[r²SCAN] cubic AcGaSi [#198]: cell volume = 305.9 Å³, number of atoms in the cell = 12
[PBE+D3(BJ)] trigonal Al2NP [#156]: volume of the unit cell = 162.9 Å³, number of atoms in the cell = 12, volume per atom = 13.57 Å³
[r2SCAN+SOC] monoclinic Na3Ir3Se5S [#8]: unit cell volume (Z = 2) = 481.6 Å³
[LDA] monoclinic Ir2SOCl2 [#6]: unit-cell volume (6 atoms) = 98.77 Å³
[r²SCAN] δ-AlO(OH) [#31]: cell volume V = 56.40 Å³, number of atoms in the cell = 8
[HISS] orthorhombic Sc3SiTeSe [#44]: volume of the conventional unit cell (12 atoms) = 263.7 Å³, volume per atom = 21.98 Å³
[HSE] LaNi2Ga [P63/mmc]: unit cell volume (8 atoms) = 145.2 Å³
[PBE+U] trigonal Na3YV2O8 [#164]: volume of the conventional unit cell (Z = 1) = 213.2 Å³, volume per atom = 15.23 Å³
[r2SCAN+rVV10] Tl2In3I5 [C2/m]: unit cell volume = 825.8 Å³, number of atoms in the cell = 20, volume per atom = 41.29 Å³
[r2SCAN+SOC] hexagonal RhAl6Ge2 [#189]: cell volume V = 147.5 Å³, number of formula units Z = 1
[GGA-PBEsol] Hf3Zr3FeSe2 [P31m]: unit cell volume (18 atoms) = 332.1 Å³, volume per atom = 18.45 Å³
[rVV10] monoclinic ZrSnPtSe3Te3 [#8]: volume of the unit cell = 992.0 Å³, number of atoms in the cell = 36